First-principles data

Q: What does DFT (r2SCAN) give for HfPd2Au (Pmmn)?
A: The cell volume V is 132.2 Å³, the number of formula units Z is 2 and the volume per atom is 16.53 Å³.

Q: What does DFT (r2SCAN) give for Ni2VS4 (C2/m)?
A: The unit cell volume is 215.7 Å³, the number of formula units Z is 2 and the volume per atom is 15.41 Å³.

Task: estimate the MACE-MPA-0 (machine-learned potential) result for Cs3KAg2As2 (Pm).
Answer: volume of the unit cell 291.5 Å³ and number of atoms in the cell 8

Task: estimate the GFN1-xTB (tight binding) result for TiSi5C6 (P3m1).
Answer: unit cell volume (Z = 1) 135.4 Å³

Q: What does DFT-PBEsol give for Al3NAs2 (P3m1)?
A: The unit cell volume (6 atoms) is 110.1 Å³.

Q: What does MACE-MPA-0 (machine-learned potential) give for La4AlGa3 (Cm)?
A: The volume of the conventional unit cell (16 atoms) is 452.3 Å³.

Q: What does SevenNet-0 (machine-learned potential) give for TiW5Cu2 (P-4m2)?
A: The unit cell volume (8 atoms) is 120.1 Å³.

Task: estimate the r2SCAN+rVV10 result for Pt4S3Se2Te3 (P3m1).
Answer: unit cell volume 264.3 Å³ and number of atoms in the cell 12

Task: estimate the r2SCAN+rVV10 result for AuAs (P2_12_12_1).
Answer: cell volume (Z = 8) 329.1 Å³ and volume per atom 20.57 Å³

Q: What does PET-MAD-S 1.6 (machine-learned potential) give for SnSi3 (P3m1)?
A: The volume of the conventional unit cell is 94.25 Å³, the number of formula units Z is 1 and the volume per atom is 23.56 Å³.

Task: estimate the PBE+D3(BJ) result for Sc2Sb2S3Te3 (Cm).
Answer: unit-cell volume 533.1 Å³ and number of atoms in the cell 20

Task: estimate the r2SCAN+rVV10 result for Rb2Sn2(NH3) (P2_1/c).
Answer: volume of the conventional unit cell (64 atoms) 1545 Å³ and volume per atom 24.14 Å³

Task: estimate the DFT (r2SCAN) result for CaPbSn2TeS3 (C2/m).
Answer: unit-cell volume 875.8 Å³, number of formula units Z 4 and volume per atom 27.37 Å³

Task: estimate the DFT (LDA) result for K2GeH6 (Fm-3m).
Answer: unit cell volume (36 atoms) 434.4 Å³

Q: What does PET-OMAD-S (machine-learned potential) give for Mg2Cd2HgTe5 (R3m)?
A: The conventional cell volume (hexagonal axes, 30 atoms) is 1018 Å³.

Q: What does MACE-MPA-0 (machine-learned potential) give for La4HfZrO10 (Amm2)?
A: The unit cell volume (32 atoms) is 573.9 Å³.

Q: What does DFT (r2SCAN) give for BaSrYTaO6 (P2_1)?
A: The unit cell volume (20 atoms) is 292.2 Å³ and the volume per atom is 14.61 Å³.

Q: What does DFT-PBE give for NbZr2O6 (Immm)?
A: The unit cell volume (Z = 2) is 196.6 Å³ and the volume per atom is 10.92 Å³.

Q: What does MACE-MPA-0 (machine-learned potential) give for TlLiMg3O4 (Cm)?
A: The cell volume V is 236.2 Å³, the number of formula units Z is 2 and the volume per atom is 13.12 Å³.

Q: What does DFT (LDA) give for Si (Ia-3)?
A: The cell volume is 282.1 Å³ and the number of atoms in the cell is 16.

Task: estimate the DFT (r2SCAN) result for Ba2PdSn6 (P-3m1).
Answer: cell volume 262.7 Å³, number of atoms in the cell 9 and volume per atom 29.19 Å³

Q: What does AM05 give for InGaSb2 (P3m1)?
A: The unit cell volume (4 atoms) is 127.3 Å³ and the volume per atom is 31.84 Å³.

Q: What does PBE+D3(BJ) give for BiGaSe2Te (R3m)?
A: The conventional cell volume (hexagonal axes) is 398.9 Å³ and the number of formula units Z is 3.

Q: What does DFT-PBEsol give for Ag2LaAs2 (P-3m1)?
A: The volume of the unit cell is 111.8 Å³, the number of atoms in the cell is 5 and the volume per atom is 22.36 Å³.